Computed values

Formula; Symmetry; Case; Theory; Remark; Effective mass of electrons [m₀]; observed
tetragonal ordered Ga0.5Al0.5P; P-4m2, tetragonal; biaxial ε_∥ = +2%, (001) plane; GGA-PBEsol; -; 0.29; -
Al8P3As5; Pm; -1.2% uniaxial strain along [001]; LDA; -; 0.31; -
wurtzite BAs; P63mc; -; GGA-PBE; -; 0.32; -
CdI2-type magnesium chloride; -; biaxial ε_∥ = +1.5%, (0001) plane; PBEsol+D3(BJ); -; 0.36; -
trigonal indium gallium aluminum phosphide InGaAlP3; P3m1, trigonal; under uniaxial strain of +2.4% in the [0001] direction; GGA-PBEsol; -; 0.11; -
PtS; P42/mmc; -2.25% uniaxial strain along [001]; GGA-PBE; -; 1.02; -
zinc-blende CdTe; F-43m; -1% uniaxial strain along [111]; GGA-PBE; -; 0.06; unstrained CdTe (F-43m): electron mass 0.11 m_e (density-of-states)
tetragonal Hf4SnGeSi2O16; P-4m2, tetragonal; -; GGA-PBE; -; 0.69; -
GeSb2Se2Te2; -; 2D sheet; LDA; -; 0.10; -
B3 beryllium telluride; -; under uniaxial strain of -0.5% in the [111] direction; TASK; -; 0.35; -
orthorhombic ordered Cd0.8Hg0.2S; Imm2, orthorhombic; -; GGA-PBEsol; -; 0.08; -
zinc-blende boron nitride; -; (111)-plane biaxial strain: +2%, cell clamped out of plane; GLLB-SC; -; 0.40; -
rhombohedral Ac2CCl2; R-3m, rhombohedral; -; r²SCAN+D4; -; 0.68; -
corundum-type indium oxide; -; -; GGA-PBEsol; -; 0.13; In2O3 (Ia-3): electron mass 0.3 m_e (crystalline)
orthorhombic strontium zinc phosphide Sr2ZnP2; Pmmn, orthorhombic; -; r²SCAN; -; 0.30; -
rhombohedral hafnium tin sulfide HfSn3S8; R-3m, rhombohedral; -; GGA-PBEsol; -; 0.41; -
trigonal GaBPSb; P3m1, trigonal; -; PBEsol+D3(BJ); -; 0.32; -
rock-salt lead selenide; Fm-3m, cubic; biaxial ε_∥ = +1.6%, (001) plane; PW91; -; 0.14; unstrained PbSe (Fm-3m): electron mass 0.3 m_e (density-of-states)
rhombohedral rubidium lanthanum sulfide RbLaS2; R-3m, rhombohedral; -; LDA; -; 0.59; -
trigonal ordered Ge0.25Si0.75; P3m1, trigonal; uniaxial strain ∥ [0001]: -1.5%, transverse dimensions constant; GGA-PBEsol; doubtful: the gap is so narrow that the bands may be inverted; 0.27; -
tetragonal hafnium oxide; P42/nmc, tetragonal; biaxial ε_∥ = -3.6%, (100) plane; GGA-PBEsol; -; 0.75; -
3C-silicon carbide; -; (001)-plane biaxial strain: -3.6%, cell clamped out of plane; GFN1-xTB (tight binding); -; 0.42; unstrained SiC (zincblende, F-43m): electron mass 0.31 m_e
rhombohedral CdCSe3; R-3c, rhombohedral; -; r²SCAN; -; 0.34; -
trigonal Cd5Zr2S4Cl10; P-3m1, trigonal; -; r²SCAN; -; 0.98; -